First-principles data

r2SCAN meta-GGA run on Ba2AgO4 (space group I4/mmm) finished: distance to the convex hull = 45 meV per atom, E_coh = 4.39 eV per atom, Fermi-level density of states = 0.09 per eV per atom, Sommerfeld parameter γ from the bare DOS at EF = 1.54 mJ/(mol K²), crystal density = 6.56 g/cm3